{"formula": "PdSn", "sg": "Pnma, no. 62", "xc": "TPSS", "volume of the unit cell (8 atoms) [Å³]": 153.6, "volume per atom [Å³]": 19.20}
{"formula": "Fe3Pt6Ni2Ag", "sg": "C2/m, no. 12", "xc": "r2SCAN meta-GGA", "volume of the unit cell [Å³]": 338.1, "number of formula units Z": 2}
{"formula": "TiNiGe half-Heusler", "xc": "SevenNet-0+D3(BJ) (machine-learned potential)", "cell volume V (12 atoms) [Å³]": 177.1}
{"formula": "Ta2CrFe2Ru", "sg": "C2/m, no. 12", "xc": "DFT (PBEsol)", "unit cell volume [Å³]": 160.4, "number of formula units Z": 2}